CuCN2 (P21/c, No. 14) / rVV10 / avg. NN distance at the Cu site (2 neighbors) 2.081 Å